Computed values

crystal; space group; system; theory; remark; result
ZnHg₃S₄; P4̄3m, cubic; (110) surface; band alignment in G0W0 (on r2SCAN's bands); -; "surface ionization energy (G0W0) 6.61 eV; surface EA (G0W0) 5.68 eV"
Cs4PbO3; P21; -; r2SCAN+rVV10; -; "nearest-neighbour Pb–O distance 2.16 angstrom; nearest-neighbour Cs–O distance 2.74 angstrom"
La5CoRh; P21/m; -; DFT-r2SCAN; -; DOS at E_F 0.87 per eV per atom
crystalline RuZn on top of ZrO₂, interfacial oxygen 2 nm⁻²; -; -; r2SCAN with HSE06 band edges; "a learned potential made the glass; doubtful"; p-type SBH 3.279 eV
GeSb₂Te₄; R3m, rhombohedral; -; r2SCAN+rVV10; -; "average vibrational frequency of the germanium atoms 115 1/cm; average vibrational frequency of the antimony atoms 89 1/cm; average vibrational frequency of the tellurium atoms 90 1/cm"
Al₃Ca₃SbSi₂O₁₄; P321, trigonal; T/K = 300; DFT-r2SCAN; -; "κ_L along a 1.7 W/(m·K); lattice thermal conductivity κ_l in the b direction 1.7 W/(m·K); lattice thermal conductivity along [001] 2.3 W/(m·K)"
NaTlRhMo2O3(PO4)3; P21/m; -; r2SCAN+U; -; mean atomic volume 13.1 Å3/atom
AuNO₃; Cmcm, orthorhombic; -; DFT-r2SCAN; -; K_0 14 GPa
RuTi₂Si₂; P4/mbm, tetragonal; -0.8% [100] uniaxial strain; DFT-PBEsol; -; "density of states within about 0.2 eV of the Fermi energy 0.633 states/eV per atom; strain energy 0.704 meV atom⁻¹; uniaxial stress (tension positive) -1.993 GPa"
SrO₃; Aea2, orthorhombic; Hᵢ, atomic chemical potentials pinned by the products of host decomposition; r2SCAN with HSE06 band edges; -; E_form (E_F at midgap) -0.91 eV
NiK₂H₄; I4/mmm, tetragonal; -; PBEsol+DMFT; -; "maximum dynamically screened moment of a d shell in the paramagnetic state 0.000 μ_B; maximum equal-time d-shell moment 0.861 μ_B"
Al₂MnZr; Cmcm, orthorhombic; -; DFT-r2SCAN; -; "Zr 4d PDOS per atom integrated over occupied states 3.1; occupied Zr 4d band center relative to the Fermi level -2.13 eV; Mn 3d PDOS per atom integrated over occupied states 5.7; occupied Mn 3d band center relative to the Fermi level -2.97 eV; Al 3p PDOS per atom integrated over occupied states 2.4; occupied Al 3p band center relative to the Fermi level -3.17 eV"
NpAgI₆; C2/m, monoclinic; -; r2SCAN+rVV10; -; DOS at E_F 0.25 per eV per atom
NdSO₅H; P2₁/c, monoclinic; -; r2SCAN with HSE06 band edges; only lower bounds; "p-type limit of E_F − E_V 1.85 eV; n-type doping limit (E_CBM − E_F) 2.86 eV"
KGaS₂O₈; C2/m, monoclinic; -; DFT-r2SCAN; without LO-TO splitting; highest optical phonon frequency at Γ 1294 1/cm
Ba₂NiB₂O₆; C2/m, monoclinic; T/K = 600; r2SCAN+U; -; "median heat-carrier MFP 3.7 nm; median heat-carrier speed 2.4 km/s; median τ of heat-carrying phonons 1.5 ps"
SnRhCoTi; F4̄3m, cubic; -; DFT-r2SCAN; -; "d ln μ/d ln V of the magnetic moment μ 0.24; inverse volume compressibility 180 GPa"
In₃CdGeN₅; C222₁, orthorhombic; carriers: electrons; HSE06 with spin-orbit coupling where it matters, at 300 K; -; electron density-of-states effective mass (HSE06) 0.10 m0
diamond cubic Si; -; N_Si–Zn_Si pair; DFT-HSE06; at or just beyond a band edge in HSE06; "ε(+/0) − E_v -0.07 eV; E_c − ε(+/0) 1.21 eV"
Co₄LaBaAs₄; P4/mmm, tetragonal; -; DFT-r2SCAN; -; resistivity–mean free path product along the worst axis 50.9 ×10⁻¹⁶ Ω m²
Np₃U₂O₁₀; P1̄, triclinic; -; r2SCAN+U; -; "valence-band effective DOS at 300 K 2.5e+20 cm^-3; valence-band separation E_v1 − E_v2 within the VBM spin channel 0.01 eV; energy distance to the opposite-spin VBM 2.54 eV"
wurtzite ZnSe; P6₃mc, hexagonal; -; DFT-r2SCAN; -; "largest electro-optic tensor element r_ij 2.68 pm/V; maximum electro-optic figure of merit n³r 43.2 pm/V; maximum electro-optic figure of merit n³r/ε (ε along the field) 4.50 pm/V"
Mg₃BeTe₄; Cm, monoclinic; -1% [010] uniaxial strain; DFT-r2SCAN; -; "min. optical phonon freq. at Γ (imag. as negative) 42.54 1/cm; mean clamped-ion dielectric constant 5.446; direction-averaged n(0) 2.334"
SrKF₄; I4₁/amd, tetragonal; -; DFT-r2SCAN; -; "ħω_p (intraband, unscreened) 1.54 eV; lowest unscreened intraband plasma energy over electric-field directions 0.12 eV; lowest plasmon excitation energy 2.78 eV; width of the transparent region above the plasmon frequency 9.41 eV; solar absorptivity of the opaque material 72 %; visible light transmittance of a 10 nm film 99 %"